Computed values

Task: estimate the r2SCAN+U result for FeSO<sub>3</sub> (iron(II) sulfite) in Pnma.
Answer: energy above hull 105 meV/atom and density 3.99 g/cm³

Q: What does DFT (r2SCAN) give for promethium dysprosium oxide (Pm<sub>3</sub>DyO<sub>6</sub>) in R-3 (remark: 4f levels left out)?
A: The energy above hull is 2 meV/atom and the density is 7.06 g/cm³.

As measured, Sr2SiS4 (monoclinic, P21/m) has a density of 3.18 g/cm³ (direct density measurement).
Q: What does r2SCAN+rVV10 give for Sr<sub>2</sub>SiS<sub>4</sub> in Ama2?
A: The energy above hull is 26 meV/atom, the cohesive energy is 4.82 eV/atom and the density is 3.17 g/cm³.

Q: What does DFT (r2SCAN) give for Rb<sub>2</sub>SrP<sub>2</sub>O<sub>7</sub> in C2/c?
A: The energy above hull is 0.0 meV/atom, the cohesive energy is 5.22 eV/atom and the density is 3.68 g/cm³.

Task: estimate the DFT (r2SCAN) result for potassium neptunium oxide (KNpO<sub>3</sub>) in Pnma.
Answer: energy above hull 18 meV/atom, cohesive energy 5.74 eV/atom, density 6.79 g/cm³ and formation energy with spin-orbit coupling -3.026 eV/atom

Q: What does DFT (r2SCAN) give for CsIF<sub>2</sub> in P6<sub>3</sub>/mmc?
A: The energy above hull is 0.0 meV/atom, the cohesive energy is 2.93 eV/atom, the density is 3.75 g/cm³ and the formation energy with spin-orbit coupling is -2.011 eV/atom.

Task: estimate the r2SCAN+rVV10 result for MgAsSe<sub>3</sub> in R-3.
Answer: energy above hull 53 meV/atom, cohesive energy 3.21 eV/atom and density 4.49 g/cm³

Q: What does r2SCAN+rVV10 give for C15H14Br2O4 in P-1?
A: The energy above hull is 236 meV/atom, the cohesive energy is 4.87 eV/atom and the density is 1.95 g/cm³.

Q: What does r2SCAN+rVV10 give for sodium lanthanum actinium sulfide (Na<sub>2</sub>LaAcS<sub>4</sub>) in P2/m?
A: The energy above hull is 7 meV/atom, the cohesive energy is 4.94 eV/atom, the density is 4.31 g/cm³ and the formation energy with spin-orbit coupling is -2.114 eV/atom.

Q: What does r2SCAN+U give for CoPO<sub>4</sub> (cobalt(III) phosphate) in Cmcm?
A: The energy above hull is 15 meV/atom and the density is 4.01 g/cm³.

Task: estimate the r2SCAN+rVV10 result for scandium plutonium iodide (ScPuI<sub>6</sub>) in C2/m.
Answer: energy above hull 48 meV/atom, cohesive energy 3.46 eV/atom, density 5.12 g/cm³ and formation energy with spin-orbit coupling -1.275 eV/atom

Q: What does DFT (r2SCAN) give for CoRuAs4 in P2/m?
A: The energy above hull is 21 meV/atom, the cohesive energy is 4.09 eV/atom and the density is 7.90 g/cm³.

Q: What does r2SCAN+rVV10 give for Na<sub>2</sub>PTe<sub>3</sub> in C2/m?
A: The energy above hull is 46 meV/atom, the cohesive energy is 2.76 eV/atom, the density is 4.01 g/cm³ and the formation energy with spin-orbit coupling is -0.536 eV/atom.

Q: What does r2SCAN+rVV10 give for rubidium mercury zinc selenide (Rb<sub>2</sub>HgZn<sub>2</sub>Se<sub>4</sub>) in C2/m?
A: The energy above hull is 39 meV/atom, the cohesive energy is 2.76 eV/atom, the density is 5.54 g/cm³ and the formation energy with spin-orbit coupling is -0.914 eV/atom.

Q: What does r2SCAN+rVV10 give for C12H12CoN2O6V2 in P-1?
A: The energy above hull is 154 meV/atom, the cohesive energy is 5.23 eV/atom and the density is 2.03 g/cm³.

Q: What does DFT (r2SCAN) give for NaCeSiS4 in P21/m?
A: The energy above hull is 0.0 meV/atom, the cohesive energy is 4.65 eV/atom and the density is 3.20 g/cm³.